At the r2SCAN meta-GGA level, MgHfAu2 [P4/mmm] shows a sizes of spin moments (with spin-orbit coupling, Hf) of 0.32 μB and a net spin moment (with spin-orbit coupling) of 0.56 μB per formula unit.
At the r2SCAN meta-GGA level, an interstitial zinc atom in a-Al2O3 (mean over sites) (remark: the same calculation in HSE06 failed its lab check; a learned potential made the glass) shows a transition level above valence band (+2/+1) of 2.77 eV, a transition level above valence band (+1/0) of 2.42 eV and a transition level above valence band (+2/0) of 2.59 eV.
According to r²SCAN+U, ZnCo3O7 [R-3] has a Curie Weiss temperature of -65 K.
At the r²SCAN+rVV10 level, SrI2Br4 [I41/a] shows a bulk modulus of 28 GPa.
According to r²SCAN and r²SCAN+rVV10, Ba4In2Te2S5 [P4/mbm] has a highest polar longitudinal frequency of 359 cm-1.
According to r2SCAN meta-GGA, Ti2MoMn3 [P4/mmm] has a magnetisation of 0.11 T and a spin polarisation at Fermi level of -28 %.
According to HSE06 + spin-orbit coupling, p-type conduction in CuInMo2O8 [C2/c] has a Seebeck coefficient at 300 K (doping 1e+18 per cm³) of 682 μV/K, a Seebeck coefficient at 300 K (doping 1e+19 per cm³) of 483 μV/K, a Seebeck coefficient at 300 K (doping 1e+20 per cm³) of 286 μV/K and a Seebeck coefficient at 300 K (doping 1e+21 per cm³) of 98 μV/K.
According to r²SCAN + spin-orbit coupling, p-type conduction in BaAl2Te4 [Cccm] has a Seebeck coefficient at 900 K (doping 1e+18 per cm³) of 685 μV/K, a Seebeck coefficient at 900 K (doping 1e+19 per cm³) of 486 μV/K, a Seebeck coefficient at 900 K (doping 1e+20 per cm³) of 291 μV/K and a Seebeck coefficient at 900 K (doping 1e+21 per cm³) of 110 μV/K.